{"compound": "Ag3NbSe4", "space_group": "P-43m", "method": "r²SCAN+rVV10", "heat capacity at constant volume (50 K) [J/(mol K)]": 80.8, "heat capacity at constant volume (100 K) [J/(mol K)]": 140.8, "heat capacity at constant volume (200 K) [J/(mol K)]": 180.0, "heat capacity at constant volume (298 K) [J/(mol K)]": 190.4, "heat capacity at constant volume (600 K) [J/(mol K)]": 196.8, "heat capacity at constant volume (1000 K) [J/(mol K)]": 198.4}
{"compound": "GaSrLiN2", "space_group": "#12", "method": "r2SCAN", "heat capacity at constant volume (50 K) [J/(mol K)]": 16.0, "heat capacity at constant volume (100 K) [J/(mol K)]": 41.5, "heat capacity at constant volume (200 K) [J/(mol K)]": 78.0, "heat capacity at constant volume (298 K) [J/(mol K)]": 97.5, "heat capacity at constant volume (600 K) [J/(mol K)]": 116.5, "heat capacity at constant volume (1000 K) [J/(mol K)]": 121.5}
{"compound": "SnIn2CaO6", "space_group": "#146", "method": "r2SCAN", "heat capacity at constant volume (50 K) [J/(mol K)]": 27, "heat capacity at constant volume (100 K) [J/(mol K)]": 79, "heat capacity at constant volume (200 K) [J/(mol K)]": 157, "heat capacity at constant volume (298 K) [J/(mol K)]": 197, "heat capacity at constant volume (600 K) [J/(mol K)]": 234, "heat capacity at constant volume (1000 K) [J/(mol K)]": 244}
{"compound": "PtYAs", "space_group": "#194", "method": "r2SCAN", "heat capacity at constant volume (50 K) [J/(mol K)]": 31.5, "heat capacity at constant volume (100 K) [J/(mol K)]": 55.5, "heat capacity at constant volume (200 K) [J/(mol K)]": 68.7, "heat capacity at constant volume (298 K) [J/(mol K)]": 72.0, "heat capacity at constant volume (600 K) [J/(mol K)]": 74.1, "heat capacity at constant volume (1000 K) [J/(mol K)]": 74.7}
{"compound": "C4H12O14P2Zn", "space_group": "#2", "method": "r²SCAN+rVV10", "heat capacity at constant volume (50 K) [J/(mol K)]": 76, "heat capacity at constant volume (100 K) [J/(mol K)]": 165, "heat capacity at constant volume (200 K) [J/(mol K)]": 287, "heat capacity at constant volume (298 K) [J/(mol K)]": 376, "heat capacity at constant volume (600 K) [J/(mol K)]": 561, "heat capacity at constant volume (1000 K) [J/(mol K)]": 673}
{"compound": "ordered Mg0.8Cd0.2Se", "space_group": "#156", "method": "r²SCAN+rVV10", "heat capacity at constant volume (50 K) [J/(mol K)]": 15.8, "heat capacity at constant volume (100 K) [J/(mol K)]": 30.0, "heat capacity at constant volume (200 K) [J/(mol K)]": 42.4, "heat capacity at constant volume (298 K) [J/(mol K)]": 46.2, "heat capacity at constant volume (600 K) [J/(mol K)]": 49.0, "heat capacity at constant volume (1000 K) [J/(mol K)]": 49.6}
{"compound": "SrPt5", "space_group": "P6/mmm", "method": "r2SCAN", "heat capacity at constant volume (50 K) [J/(mol K)]": 69.0, "heat capacity at constant volume (100 K) [J/(mol K)]": 117.0, "heat capacity at constant volume (200 K) [J/(mol K)]": 139.8, "heat capacity at constant volume (298 K) [J/(mol K)]": 145.2, "heat capacity at constant volume (600 K) [J/(mol K)]": 148.8, "heat capacity at constant volume (1000 K) [J/(mol K)]": 149.4}
{"compound": "CdMgSeS", "space_group": "#156", "method": "r²SCAN+rVV10", "heat capacity at constant volume (50 K) [J/(mol K)]": 30.4, "heat capacity at constant volume (100 K) [J/(mol K)]": 58.8, "heat capacity at constant volume (200 K) [J/(mol K)]": 84.4, "heat capacity at constant volume (298 K) [J/(mol K)]": 92.4, "heat capacity at constant volume (600 K) [J/(mol K)]": 97.6, "heat capacity at constant volume (1000 K) [J/(mol K)]": 99.2}
{"compound": "BiSbO3", "space_group": "Pnnm", "method": "r²SCAN+rVV10", "heat capacity at constant volume (50 K) [J/(mol K)]": 31.0, "heat capacity at constant volume (100 K) [J/(mol K)]": 57.5, "heat capacity at constant volume (200 K) [J/(mol K)]": 87.0, "heat capacity at constant volume (298 K) [J/(mol K)]": 102.0, "heat capacity at constant volume (600 K) [J/(mol K)]": 117.5, "heat capacity at constant volume (1000 K) [J/(mol K)]": 122.0}
{"compound": "CdHg2Te3", "space_group": "#9", "method": "r²SCAN+rVV10", "heat capacity at constant volume (50 K) [J/(mol K)]": 88.2, "heat capacity at constant volume (100 K) [J/(mol K)]": 126.6, "heat capacity at constant volume (200 K) [J/(mol K)]": 143.4, "heat capacity at constant volume (298 K) [J/(mol K)]": 146.4, "heat capacity at constant volume (600 K) [J/(mol K)]": 148.8, "heat capacity at constant volume (1000 K) [J/(mol K)]": 149.4}
{"compound": "GaSrH5", "space_group": "#62", "method": "r2SCAN", "heat capacity at constant volume (50 K) [J/(mol K)]": 26.6, "heat capacity at constant volume (100 K) [J/(mol K)]": 44.8, "heat capacity at constant volume (200 K) [J/(mol K)]": 69.3, "heat capacity at constant volume (298 K) [J/(mol K)]": 90.3, "heat capacity at constant volume (600 K) [J/(mol K)]": 129.5, "heat capacity at constant volume (1000 K) [J/(mol K)]": 152.6}
{"compound": "ZnBa2P2", "space_group": "#72", "method": "r²SCAN+rVV10", "heat capacity at constant volume (50 K) [J/(mol K)]": 47.5, "heat capacity at constant volume (100 K) [J/(mol K)]": 86.5, "heat capacity at constant volume (200 K) [J/(mol K)]": 112.0, "heat capacity at constant volume (298 K) [J/(mol K)]": 118.5, "heat capacity at constant volume (600 K) [J/(mol K)]": 123.0, "heat capacity at constant volume (1000 K) [J/(mol K)]": 124.0}